Calculated properties

VRuAg2 [P4/nmm] | r2SCAN | unit cell volume: 123.5 Å³ | number of atoms in the cell: 8 | volume per atom: 15.44 Å³
Ba3Lu2O5Te [P4/mmm] | HSE06 | unit cell volume (11 atoms): 225.3 Å³
KGa(SO4)2 [C2/m] | r2SCAN | unit cell volume (24 atoms): 319.9 Å³
Y4HfRu [P4/mmm] | TM | unit cell volume (6 atoms): 158.7 Å³
In3SbTe2 [P3m1] | r²SCAN+rVV10 | unit cell volume: 213.3 Å³ | number of atoms in the cell: 6
HfSn2SiO8 [Immm] | SevenNet-l3i5 (machine-learned potential) | unit cell volume: 276.0 Å³ | number of formula units Z: 2
ZnO [I4/m] | LDA | unit cell volume: 217.4 Å³ | number of atoms in the cell: 16
BaCaMo2N2 [P-4m2] | PET-MAD-S 1.6 (machine-learned potential) | unit cell volume (6 atoms): 115.4 Å³
V6WFe [Amm2] | r²SCAN+rVV10 | unit cell volume (16 atoms): 207.7 Å³
α-cristobalite SiO2 [P41212] | LDA | unit cell volume: 167.5 Å³ | number of formula units Z: 4
CdO [F-43m] | PBE+D3 | unit cell volume (Z = 4): 136.0 Å³
BaTlSn4 [P6/mmm] | r²SCAN+rVV10 | unit cell volume: 181.1 Å³ | number of atoms in the cell: 6 | volume per atom: 30.19 Å³
V3Ta5 [P4/mmm] | MACE-MPA-0 (machine-learned potential) | unit cell volume (Z = 1): 130.8 Å³ | volume per atom: 16.35 Å³
Sr2ZnGeSi2 [P63/mmc] | r2SCAN | unit cell volume: 285.5 Å³ | number of atoms in the cell: 12
HgAl2Se4 [P-42m] | revTPSS | unit cell volume (Z = 1): 182.3 Å³
NaBiHf2O6 [P4mm] | MACE-MPA-0+D3(BJ) (machine-learned potential) | unit cell volume: 140.8 Å³ | number of atoms in the cell: 10
Li4MgP2 [R3m] | r2SCAN | unit cell volume (hexagonal axes): 317.9 Å³ | number of atoms in the cell: 21
TiO2-II [Pbcn] | PET-MAD-S 1.6+D3(BJ) (machine-learned potential) | unit cell volume: 121.6 Å³ | number of formula units Z: 4 | volume per atom: 10.13 Å³
Ga2AlN2P [C2] | PBEsol (remark: doubtful: it relaxed to a cell whose proportions differ from the given one's by over 8%) | unit cell volume (Z = 2): 164.9 Å³
Hf2ZrTiO8 [I-42m] | PET-OMAD-S (machine-learned potential) | unit cell volume (24 atoms): 258.3 Å³ | volume per atom: 10.76 Å³
YIrH6 [R-3m] | PBEsol | unit cell volume (hexagonal axes): 192.9 Å³ | number of atoms in the cell: 24 | volume per atom: 8.038 Å³
In6AlGaN8 [Cm] | GFN1-xTB (tight binding) | unit cell volume (32 atoms): 427.1 Å³
Mg4SSe2Te [Aem2] | PET-OMat-S (machine-learned potential) | unit cell volume: 883.3 Å³ | number of formula units Z: 4 | volume per atom: 27.60 Å³
ZrZn2Ga [I4/mmm] | OFR2 | unit cell volume (8 atoms): 132.4 Å³